First-principles data

## hexagonal ScOsGe [P6̄2m]
r2SCAN results
volume of the unit cell (9 atoms): 144.5 Å³

## defect chalcopyrite ZnGa₂Se₄
LDA results
volume of the unit cell: 318.6 Å³
number of atoms in the cell: 14

## monoclinic La₂YGa₃N₆ [C2]
r2SCAN results
volume of the unit cell: 353.4 Å³
number of atoms in the cell: 24

## tetragonal LuOBr [P4/nmm]
PET-MAD-S 1.6+D3(BJ) (machine-learned potential) results
volume of the unit cell (Z = 2): 114.7 Å³
volume per atom: 19.12 Å³

## hexagonal SrPt₃Sn₂ [P6/mmm]
HSE06 results
volume of the unit cell: 127.2 Å³
number of formula units Z: 1

## rhombohedral ScCuF₆ [R3̄m]
SevenNet-0 (machine-learned potential) results
volume of the unit cell (hexagonal axes, Z = 3): 244.3 Å³

## tetragonal ScSb₂ [P4/nmm]
r2SCAN results
volume of the unit cell (Z = 2): 149.5 Å³

## orthorhombic Ag₂Se [Cmcm]
r2SCAN+D4 results
volume of the unit cell: 248.3 Å³
number of formula units Z: 4

## beta-NaGaO₂
PBE results
volume of the unit cell: 219.9 Å³
number of atoms in the cell: 16

## orthorhombic CsNa₂Bi [Pmmn]
rVV10 results
volume of the unit cell (Z = 2): 326.9 Å³

## tetragonal AuF [I4₁/amd]
r2SCAN results
volume of the unit cell: 307.2 Å³
number of formula units Z: 8
volume per atom: 19.20 Å³

## orthorhombic Sr₂HfO₄ [Pbam]
SevenNet-l3i5 (machine-learned potential) results
volume of the unit cell (14 atoms): 212.1 Å³

## orthorhombic TiTaN₃ [Pnma]
r2SCAN results
volume of the unit cell: 193.2 Å³
number of formula units Z: 4

## orthorhombic HfCoGe [Pnma]
r2SCAN results
volume of the unit cell (Z = 4): 178.5 Å³

## monoclinic Ag₂ZnGeSeTe₃ [Cm]
HSE06 results
volume of the unit cell (Z = 2): 469.6 Å³
volume per atom: 29.35 Å³

## monoclinic NbP₂ [C2/m]
PBEsol results
volume of the unit cell (12 atoms): 187.4 Å³
volume per atom: 15.62 Å³

## rhombohedral Lu₂Al₂C₃ [R3̄m]
r2SCAN results
volume of the unit cell (hexagonal axes): 274.5 Å³
number of atoms in the cell: 21

## orthorhombic GaAlP₂ [Pmc2₁]
GFN1-xTB (tight binding) results
volume of the unit cell: 175.4 Å³
number of formula units Z: 2

## GeSiC2 [P-6m2]
PET-OMat-S+D3(BJ) (machine-learned potential) results
volume of the unit cell: 56.91 Å³
number of atoms in the cell: 4

## tetragonal GaAl₂N₃ [I4̄m2]
LDA results
volume of the unit cell (Z = 2): 126.5 Å³
volume per atom: 10.54 Å³

## trigonal Li₂CaO₂ [P3̄m1]
r2SCAN results
volume of the unit cell (Z = 4): 207.6 Å³

## rhombohedral B₂PSb [R3m]
PBE+D3 results
volume of the unit cell (hexagonal axes, 12 atoms): 177.1 Å³
volume per atom: 14.76 Å³

## In5P3Sb2 [Imm2]
r2SCAN results
volume of the unit cell (20 atoms): 584.1 Å³

## YSc2 [R-3m]
HSE06 results
volume of the unit cell (hexagonal axes): 251.1 Å³
number of atoms in the cell: 9